- SnY4S7 in P-3m1: rev-vdW-DF2 cell volume V 300.6 Å³, number of atoms in the cell 12
- ordered Mg0.25Zn0.25Cd0.5Te0.5Se0.5 in Cm: MACE-MPA-0 (machine-learned potential) unit cell volume (16 atoms) 495.3 Å³
- In5Al2GaTe8 in C2: PET-OMat-S (machine-learned potential) unit-cell volume (32 atoms) 1042 Å³
- Pu2Ni2Sn in P4/mbm: MACE-MPA-0 (machine-learned potential) (remark: not the ground state) unit cell volume 201.0 Å³, number of atoms in the cell 10